First-principles data

| crystal | space group | system | method | remark | surface electron affinity [eV] |
|---|---|---|---|---|---|
| TmVO4 | I41/amd | (110) surface, ending in 2 O over TmV, from the bulk band edges | HSE | 4f levels left out | 4.6 |